Computed values

trigonal LaSc(AsO4)2 in P-3m1 | r²SCAN | unit cell volume (12 atoms) 175.8 Å³
monoclinic C3H3BrN2O3 in P21/m | rVV10 | unit cell volume (24 atoms) 280.8 Å³ | volume per atom 11.70 Å³
hexagonal WMo2N3 in P63/mmc | PET-MAD-S 1.6 (machine-learned potential) | volume of the conventional unit cell (Z = 2) 119.8 Å³
monoclinic Ti3MoSi3Ge in Pm | GGA-PBEsol | unit cell volume 116.9 Å³ | number of formula units Z 1
monoclinic ZrTiZnN in P2/m | r2SCAN+rVV10 | volume of the unit cell (Z = 2) 116.2 Å³
orthorhombic Y4As3Sb in Cmmm | PET-MAD-S 1.6 (machine-learned potential) | cell volume 414.5 Å³ | number of formula units Z 2
CdIn2S4 in Fd-3m | r²SCAN | unit cell volume (56 atoms) 1299 Å³ | volume per atom 23.20 Å³
monoclinic Ga2(HPO3)3·4H2O in P21 | r²SCAN | unit-cell volume 583.5 Å³ | number of formula units Z 2
monoclinic Tl2OsO5 in P21/c | r²SCAN | unit cell volume 543.0 Å³ | number of formula units Z 4
orthorhombic Y2Zr2PbSb in Imma | PET-MAD-S 1.6 (machine-learned potential) | volume of the conventional unit cell (Z = 4) 632.5 Å³
tetragonal Ca5Ge2Si in I4/mcm | r²SCAN | unit cell volume (32 atoms) 872.0 Å³ | volume per atom 27.25 Å³
Cs2Ni33Ge15 in P-3m1 | r2SCAN+rVV10 | volume of the unit cell (Z = 1) 733.5 Å³